{"compound": "tetragonal Y₄PtAg₃", "space_group": "P4/mmm, tetragonal", "method": "r²SCAN", "cell volume [Å³]": 184.8, "number of atoms in the cell": 8}
{"compound": "Na2AgTl3S6", "space_group": "C2/m", "method": "PET-MAD-S 1.6 (machine-learned potential)", "cell volume [Å³]": 520.9, "number of formula units Z": 2, "volume per atom [Å³]": 21.70}
{"compound": "tetragonal MoPt₃", "space_group": "I4/mmm, tetragonal", "method": "r²SCAN", "cell volume (8 atoms) [Å³]": 121.3}
{"compound": "CuPt-ordered Ga₂PAs", "method": "r²SCAN", "cell volume (hexagonal axes) [Å³]": 257.7, "number of atoms in the cell": 12, "volume per atom [Å³]": 21.47}
{"compound": "Ca2AuIn", "space_group": "P4/mmm", "method": "GGA-PBEsol", "cell volume (4 atoms) [Å³]": 100.3}
{"compound": "tetragonal Sc₂AuAl", "space_group": "P4/mmm, tetragonal", "method": "AM05", "cell volume (4 atoms) [Å³]": 76.42}
{"compound": "monoclinic TaNbSiTe₄", "space_group": "P2₁, monoclinic", "method": "r²SCAN+rVV10", "cell volume (28 atoms) [Å³]": 722.1, "volume per atom [Å³]": 25.79}
{"compound": "trigonal WRe₂N", "space_group": "P3̄m1, trigonal", "method": "r²SCAN", "cell volume (Z = 2) [Å³]": 100.2, "volume per atom [Å³]": 12.52}
{"compound": "tetragonal CaMn₂Ga₂C", "space_group": "P4/mmm, tetragonal", "method": "r²SCAN", "cell volume (6 atoms) [Å³]": 91.68}
{"compound": "orthorhombic holmium orthoferrite", "method": "r²SCAN+U", "cell volume (20 atoms) [Å³]": 223.0}
{"compound": "monoclinic Sr₂ScZrO₆", "space_group": "P2₁/c, monoclinic", "method": "r²SCAN", "cell volume (Z = 2) [Å³]": 275.9}
{"compound": "sperrylite (platinum diarsenide)", "method": "SevenNet-l3i5 (machine-learned potential)", "cell volume (12 atoms) [Å³]": 223.1, "volume per atom [Å³]": 18.59}